Q: What does r²SCAN+rVV10 give for the potassium magnesium antimonide K4MgSb2 in R-3m?
A: The net magnetic moment is 0.00 μB per formula unit.

Q: What does r2SCAN meta-GGA give for the zirconium copper silicide Zr2CuSi in Pmn2_1?
A: The net magnetic moment is 0.00 μB per formula unit.

Q: What does r2SCAN meta-GGA give for Ba2Fe2O5 in Imma?
A: The net magnetic moment is 0.00 μB per formula unit.

Q: What does r2SCAN meta-GGA give for the Mg-V-Co compound MgV4Co5 in P4/mmm (remark: another spin order may be lower)?
A: The net magnetic moment is 7.18 μB per formula unit.

Q: What does DFT (PBEsol) give for the nickel boride NiB in P6_3/mmc?
A: The net magnetic moment is 0.00 μB per formula unit.

Task: estimate the DFT (PBEsol) result for the cobalt zinc oxide CoZnO2 in R-3m (remark: another spin order may be lower).
Answer: net magnetic moment 3.0 μB per formula unit

Task: estimate the r²SCAN+rVV10 result for zinc-blende BP in F-43m.
Answer: net magnetic moment 0.00 μB per formula unit

Q: What does r²SCAN+rVV10 give for BaN4Si2Sr in Cmc2_1?
A: The net magnetic moment is 0.00 μB per formula unit.

Q: What does r2SCAN meta-GGA give for FePtP4 in P21/c?
A: The net magnetic moment is 0.00 μB per formula unit.

Q: What does HSE06 hybrid DFT give for CaK4O14Si4U in P-4n2?
A: The net magnetic moment is 0.00 μB per formula unit.

Task: estimate the r2SCAN meta-GGA result for TiRh3Zn2 in Cmmm.
Answer: net magnetic moment 0.00 μB per formula unit

Task: estimate the r²SCAN+rVV10 result for the zinc indium telluride ZnIn2Te4 in I-4.
Answer: net magnetic moment 0.00 μB per formula unit

Task: estimate the r²SCAN+rVV10 result for As35Ga17In18MnSe in Pm.
Answer: net magnetic moment 0.00 μB per formula unit

Q: What does DFT (PBE) give for the cesium zirconium tungsten nitride Cs2ZrWN4 in I-4?
A: The net magnetic moment is 0.00 μB per formula unit.

Task: estimate the r2SCAN meta-GGA result for the cobalt nickel boride Co2Ni3B4 in Immm.
Answer: net magnetic moment 0.00 μB per formula unit

Task: estimate the DFT (PBEsol) result for the Pd-Ag-Ru compound Pd2AgRu in Fm-3m (remark: another spin order may be lower).
Answer: net magnetic moment 2.59 μB per formula unit

Task: estimate the r²SCAN+U result for CaFeO6Si2 in P-1.
Answer: net magnetic moment 4.0 μB per formula unit

Q: What does MS-PBEl give for the potassium samarium selenide KSmSe2 in R-3m (remark: other calculations of this phase find no net moment)?
A: The net magnetic moment is 5.0 μB per formula unit.

Q: What does rev-vdW-DF2 give for the copper hafnium oxide CuHfO3 in R3c (remark: another spin order may be lower)?
A: The net magnetic moment is 0.98 μB per formula unit.

Q: What does DFT (PBEsol) give for the Ni-Mg-Mn-Sn compound Ni8Mg3MnSn4 in Pm-3m (remark: another spin order may be lower)?
A: The net magnetic moment is 3.72 μB per formula unit.

Task: estimate the r²SCAN+rVV10 result for F6Hg3O2Ru in P-3m1.
Answer: net magnetic moment 0.00 μB per formula unit

Task: estimate the r2SCAN meta-GGA result for CrRhPdPt in P4mm.
Answer: net magnetic moment 0.00 μB per formula unit

Q: What does DFT (PBEsol) give for the uranium cobalt silicide U2Co3Si in P6_3/mmc?
A: The net magnetic moment is 0.27 μB per formula unit.

Q: What does MN15-L give for NbMoRuCo in F-43m (remark: another spin order may be lower)?
A: The net magnetic moment is 3.45 μB per formula unit.